{"compound": "Ca7Pt2Au2", "space_group": "Imm2", "method": "r2SCAN meta-GGA", "PDOS(EF) of calcium 3d orbitals per eV per atom of Ca": 0.31, "PDOS(EF) of platinum 5d orbitals per eV per atom of Pt": 0.075, "PDOS(EF) of gold 5d orbitals per eV per atom of Au": 0.025}
{"compound": "beta-MnB", "method": "r2SCAN meta-GGA", "PDOS(EF) of manganese 3d orbitals per eV per atom of Mn": 0.33, "PDOS(EF) of boron 2p orbitals per eV per atom of B": 0.042}
{"compound": "Sr2Cu2Au", "space_group": "C2/m", "method": "r2SCAN meta-GGA", "PDOS(EF) of strontium 4d orbitals per eV per atom of Sr": 0.52, "PDOS(EF) of copper 3d orbitals per eV per atom of Cu": 0.060, "PDOS(EF) of gold 5d orbitals per eV per atom of Au": 0.050}
{"compound": "SnNi2Zr2", "space_group": "No. 136", "method": "r2SCAN meta-GGA", "PDOS(EF) of zirconium 4d orbitals per eV per atom of Zr": 0.73, "PDOS(EF) of nickel 3d orbitals per eV per atom of Ni": 0.32, "PDOS(EF) of tin 5s orbitals per eV per atom of Sn": 0.023, "PDOS(EF) of tin 5p orbitals per eV per atom of Sn": 0.19}
{"compound": "ZnAuHf4N2", "space_group": "No. 187", "method": "r2SCAN meta-GGA", "PDOS(EF) of hafnium 5d orbitals per eV per atom of Hf": 0.64, "PDOS(EF) of gold 5d orbitals per eV per atom of Au": 0.10, "PDOS(EF) of zinc 3d orbitals per eV per atom of Zn": 0.031, "PDOS(EF) of nitrogen 2p orbitals per eV per atom of N": 0.088}
{"compound": "Y2AsTe", "space_group": "No. 194", "method": "r²SCAN+rVV10", "PDOS(EF) of yttrium 4d orbitals per eV per atom of Y": 0.78, "PDOS(EF) of arsenic 4s orbitals per eV per atom of As": 0.002, "PDOS(EF) of arsenic 4p orbitals per eV per atom of As": 0.054, "PDOS(EF) of tellurium 5s orbitals per eV per atom of Te": 0.004, "PDOS(EF) of tellurium 5p orbitals per eV per atom of Te": 0.060}
{"compound": "Au3Ca8As2", "space_group": "No. 65", "method": "r2SCAN meta-GGA", "PDOS(EF) of calcium 3d orbitals per eV per atom of Ca": 0.40, "PDOS(EF) of gold 5d orbitals per eV per atom of Au": 0.033, "PDOS(EF) of arsenic 4s orbitals per eV per atom of As": 0.006, "PDOS(EF) of arsenic 4p orbitals per eV per atom of As": 0.14}
{"compound": "NdNiGa2", "space_group": "Cmmm", "method": "r2SCAN meta-GGA", "PDOS(EF) of neodymium 5d orbitals per eV per atom of Nd": 0.77, "PDOS(EF) of nickel 3d orbitals per eV per atom of Ni": 0.52, "PDOS(EF) of gallium 4s orbitals per eV per atom of Ga": 0.019, "PDOS(EF) of gallium 4p orbitals per eV per atom of Ga": 0.41}
{"compound": "ZnCuPdTi", "space_group": "No. 216", "method": "r2SCAN meta-GGA", "PDOS(EF) of titanium 3d orbitals per eV per atom of Ti": 2.03, "PDOS(EF) of palladium 4d orbitals per eV per atom of Pd": 0.27, "PDOS(EF) of copper 3d orbitals per eV per atom of Cu": 0.23, "PDOS(EF) of zinc 3d orbitals per eV per atom of Zn": 0.012}
{"compound": "In2AuNi", "space_group": "No. 164", "method": "r2SCAN meta-GGA", "PDOS(EF) of nickel 3d orbitals per eV per atom of Ni": 0.41, "PDOS(EF) of gold 5d orbitals per eV per atom of Au": 0.061, "PDOS(EF) of indium 5s orbitals per eV per atom of In": 0.078, "PDOS(EF) of indium 5p orbitals per eV per atom of In": 0.42}
{"compound": "SnNi8Sc3", "space_group": "No. 160", "method": "r2SCAN meta-GGA", "PDOS(EF) of scandium 3d orbitals per eV per atom of Sc": 0.56, "PDOS(EF) of nickel 3d orbitals per eV per atom of Ni": 0.73, "PDOS(EF) of tin 5s orbitals per eV per atom of Sn": 0.061, "PDOS(EF) of tin 5p orbitals per eV per atom of Sn": 0.64}
{"compound": "InCuSc2", "space_group": "No. 225", "method": "r2SCAN meta-GGA", "PDOS(EF) of scandium 3d orbitals per eV per atom of Sc": 0.93, "PDOS(EF) of copper 3d orbitals per eV per atom of Cu": 0.11, "PDOS(EF) of indium 5s orbitals per eV per atom of In": 0.006, "PDOS(EF) of indium 5p orbitals per eV per atom of In": 0.11}